Computed values

According to r2SCAN meta-GGA, CaRhAl (Pnma) has a volume of the unit cell (Z = 4) of 232.1 Å³ and a volume per atom of 19.34 Å³. At the r2SCAN meta-GGA level, tetragonal Fe8Rh11 (I4/mmm) shows a volume of the unit cell of 516.4 Å³ and a number of formula units Z of 2. At the PET-OMAD-S (machine-learned potential) level, trigonal Cd3HgSe4 (P3m1) shows a volume of the unit cell of 226.5 Å³ and a number of formula units Z of 1. At the rVV10 level, triclinic AlGa2Se3 (P-1) (remark: doubtful: it relaxed to a cell whose proportions differ from the given one's by over 8%) shows a volume of the unit cell of 309.6 Å³ and a number of formula units Z of 2. According to DFT (PBEsol), Co2Rh3NiAl6 (Immm) has a volume of the unit cell of 296.8 Å³ and a number of atoms in the cell of 24. According to r2SCAN meta-GGA, LiReO2F4 (C2221) has a volume of the unit cell (32 atoms) of 481.0 Å³. At the AM05 level, corundum-type In2O3 (R-3c) shows a volume of the unit cell (hexagonal axes) of 392.7 Å³, a number of formula units Z of 6 and a volume per atom of 13.09 Å³. According to PET-MAD-S 1.6 (machine-learned potential), orthorhombic LaScO3 (Pnma) has a volume of the unit cell (20 atoms) of 265.1 Å³. At the r2SCAN meta-GGA level, cubic UNi2 (Fd-3m) shows a volume of the unit cell (Z = 8) of 345.4 Å³. At the r2SCAN meta-GGA level, Li3Nb12O31 (Pm) shows a volume of the unit cell of 588.8 Å³, a number of atoms in the cell of 46 and a volume per atom of 12.80 Å³. At the r2SCAN meta-GGA level, Li2NiRhB (Cm) shows a volume of the unit cell (40 atoms) of 512.0 Å³. According to DFT-LDA, SnGe3O8 (C2/m) has a volume of the unit cell (24 atoms) of 235.8 Å³. According to r2SCAN+U, tetragonal BiCrO4 (I41/a) has a volume of the unit cell (24 atoms) of 302.6 Å³ and a volume per atom of 12.61 Å³. At the HSEsol+SOC level, Mg2BeS3 (Cc) shows a volume of the unit cell (24 atoms) of 461.0 Å³ and a volume per atom of 19.21 Å³. At the HSE06 hybrid DFT level, NiSn2 (Fm-3m) shows a volume of the unit cell (12 atoms) of 239.3 Å³ and a volume per atom of 19.94 Å³. According to DFT (PBEsol), monoclinic KLi5F6 (C2/m) has a volume of the unit cell (24 atoms) of 242.7 Å³.